DFT results

Compound  Space group  Functional  Result
Y2Pd5Sn2  P4/mmm  DFT (r2SCAN)  4d-projected local density of states at the Fermi level per eV per yttrium atom 0.52; 4d-projected local density of states at the Fermi level per eV per palladium atom 0.20; 5s-projected local density of states at the Fermi level per eV per tin atom 0.022; 5p-projected local density of states at the Fermi level per eV per tin atom 0.47
La2Pd4GaAl  P-3m1  DFT (r2SCAN)  5d-projected local density of states at the Fermi level per eV per lanthanum atom 0.60; 4f-projected local density of states at the Fermi level per eV per lanthanum atom 0.087; 4d-projected local density of states at the Fermi level per eV per palladium atom 0.16; 4s-projected local density of states at the Fermi level per eV per gallium atom 0.045; 4p-projected local density of states at the Fermi level per eV per gallium atom 0.62; 3p-projected local density of states at the Fermi level per eV per aluminum atom 0.65